Simulation summary

r2SCAN gives B2 TlLa a highest lattice vibrational frequency of 129 cm^-1, a mean vibrational frequency of 68 cm^-1, a Debye temperature Θ_D based on the mean phonon frequency ⟨ω⟩ of 130 K, a largest frequency gap in the phonon band structure of 0 cm^-1, a vibrational zero-point energy of 12.6 meV atom⁻¹ and a specific heat capacity at constant volume c_V (T = 298 K) of 0.144 J g⁻¹ K⁻¹.

r2SCAN gives CrNbZr in Imma a density of electronic states at ε_F of 0.90 per eV per atom.

r2SCAN gives W2AlCuO8 in C2/c (without spin polarization) a ΔE_f of -2.29 eV per atom.

PET-OMat-S (machine-learned potential) predicts that AgCu3Cs4 in Pmm2 has a wavenumber of the lowest-lying optical phonon at the Brillouin zone centre (negative if imaginary) of 18.44 cm^-1.

r2SCAN predicts that a random substitutional alloy of Sc0.875Mo0.125N in Fm-3m has a mean magnitude of m_s(Mo) inside atomic spheres of 0.91 Bohr magnetons.

r2SCAN+U predicts that NaMnVO4 in Pnma has a Bader volume averaged over Na sites of 8.3 Å^3, a Bader volume averaged over Mn sites of 10.2 Å^3, a Bader volume averaged over V sites of 7.5 Å^3 and a Bader volume averaged over O sites of 15.1 Å^3.

r2SCAN+rVV10 gives the R3m MoS2(0001)/R-3m Ba3V2O8(0001) interface an interfacial work of separation of 0.326 J m⁻², a minimum interfacial distance of 3.52 Å and an interface dipole barrier of 0.631 eV.

rVV10 predicts that a 2D slab of Ga6Se5S in Cm (1 ML) (remark: doubtful) has a surface ionisation energy of 6.02 eV.